{"compound": "tetragonal Ti3Co5Al2", "space_group": "P4/mmm", "system": "(110) face, 6.2-Å-thick slab", "method": "r2SCAN+rVV10", "remark": "doubtful: it includes the strain energy of another functional's geometry", "E_surf [J/m^2]": 2.56}
{"compound": "NdP3O9", "space_group": "C2221", "system": "(010) surface, ending in 2 O over 2 P", "method": "r2SCAN meta-GGA", "E_surf [J/m^2]": 0.74}
{"compound": "tetragonal MgZnS2", "space_group": "I-42d", "system": "(102) face", "method": "r2SCAN meta-GGA", "E_surf [J/m^2]": 0.60}
{"compound": "MgZrPtAg", "space_group": "F-43m", "system": "(110) surface, 4.6 Å film", "method": "r2SCAN+SOC", "remark": "doubtful: it includes the strain energy of another functional's geometry", "E_surf [J/m^2]": 1.32}
{"compound": "monoclinic YCu2ScS4", "space_group": "Pm", "system": "(111) face", "method": "r2SCAN meta-GGA", "remark": "may be polar", "E_surf [J/m^2]": 0.56}
{"compound": "corundum (Al2O3)", "system": "(01-12) face", "experiment": "Al2O3 (R-3c): mean surface energy = 1 J/m² (from equilibrium with liquid nickel, sessile drop)", "method": "r2SCAN meta-GGA", "E_surf [J/m^2]": 1.94}
{"compound": "monoclinic FePtSb4", "space_group": "P2/m", "system": "(10-1) face", "method": "r2SCAN meta-GGA", "E_surf [J/m^2]": 0.97}
{"compound": "tetragonal Ta2B", "space_group": "I4/m", "system": "(101) face", "method": "r2SCAN meta-GGA", "E_surf [J/m^2]": 3.38}
{"compound": "monoclinic CoAl3O6", "space_group": "Pc", "system": "(010) face, spin polarisation off", "method": "r2SCAN meta-GGA", "E_surf [J/m^2]": 3.58}
{"compound": "tetragonal Ti4NO", "space_group": "I4_1md", "system": "(110) face, 12.3-Å-thick slab", "method": "GGA-PBEsol", "remark": "doubtful: the cells may differ in a second way, such as a distortion that only some of them made, so their differences needn't come from the stated change", "E_surf [J/m^2]": 2.93}
{"compound": "monoclinic Hf3C2O", "space_group": "C2/m", "system": "(100) face, 9.7-Å-thick slab", "method": "MACE-MPA-0 (machine-learned potential)", "E_surf [J/m^2]": 2.14}
{"compound": "orthorhombic Y3Ag2Zn9", "space_group": "Immm", "system": "(001) face, Y termination above 2 Zn", "method": "r2SCAN meta-GGA", "E_surf [J/m^2]": 1.35}